Calculated properties

formula; symmetry; case; experiment; method; static refractive index in the independent-particle approximation; independent-particle birefringence Δn in the long-wavelength limit
Ge₂ON₂; Cmc2₁; gap: HSE06, wavelength: 589, thickness: 500; Ge2ON2 (phase not stated): refractive index 1.8 (film, GeO2 layer nitrided by long ammonia anneal); r²SCAN+rVV10 with independent particles and HSE06's gap, at long wavelengths; 1.90; 0.090
SnSr₃KSb; Pmc2₁; gap: G0W0, wavelength: 1064, thickness: 500; -; r²SCAN+rVV10 with independent particles and G0W0's gap, at long wavelengths; 3.34; 0.025